DFT results

Formula; Symmetry; Theory; Result
Co2Ni4Cu; R-3m; r2SCAN meta-GGA; "states at the Fermi level per eV per atom of its element (Co 3d) 1.01; states at the Fermi level per eV per atom of its element (Ni 3d) 0.85; states at the Fermi level per eV per atom of its element (Cu 3d) 0.14"
Mn5NiRh4; P4/mmm; r2SCAN meta-GGA; "states at the Fermi level per eV per atom of its element (Mn 3d) 0.45; states at the Fermi level per eV per atom of its element (Ni 3d) 0.16; states at the Fermi level per eV per atom of its element (Rh 4d) 0.79"
BiUTe; P4/nmm; r²SCAN+rVV10; "states at the Fermi level per eV per atom of its element (Bi 6s) 0.031; states at the Fermi level per eV per atom of its element (Bi 6p) 0.24; states at the Fermi level per eV per atom of its element (U 6d) 0.097; states at the Fermi level per eV per atom of its element (U 5f) 1.24; states at the Fermi level per eV per atom of its element (Te 5s) 0.001; states at the Fermi level per eV per atom of its element (Te 5p) 0.053"
La2Ni3CuSi4; P-4m2; r2SCAN meta-GGA; "states at the Fermi level per eV per atom of its element (La 5d) 0.59; states at the Fermi level per eV per atom of its element (La 4f) 0.076; states at the Fermi level per eV per atom of its element (Ni 3d) 0.43; states at the Fermi level per eV per atom of its element (Cu 3d) 0.13; states at the Fermi level per eV per atom of its element (Si 3p) 0.33"
BaSn3Ge; Cm; r2SCAN meta-GGA; "states at the Fermi level per eV per atom of its element (Ba 5d) 0.32; states at the Fermi level per eV per atom of its element (Sn 5s) 0.067; states at the Fermi level per eV per atom of its element (Sn 5p) 0.29; states at the Fermi level per eV per atom of its element (Ge 4s) 0.072; states at the Fermi level per eV per atom of its element (Ge 4p) 0.23"
TiTaC; P3m1; r2SCAN meta-GGA; "states at the Fermi level per eV per atom of its element (Ti 3d) 0.96; states at the Fermi level per eV per atom of its element (Ta 5d) 0.69; states at the Fermi level per eV per atom of its element (C 2p) 0.10"
Rb4MnS4; P42/nmc; r²SCAN+rVV10; "states at the Fermi level per eV per atom of its element (Mn 3d) 0.37; states at the Fermi level per eV per atom of its element (S 3p) 0.16"
Ti2W2Mn; I4/mmm; r2SCAN meta-GGA; "states at the Fermi level per eV per atom of its element (Ti 3d) 0.95; states at the Fermi level per eV per atom of its element (W 5d) 0.46; states at the Fermi level per eV per atom of its element (Mn 3d) 1.27"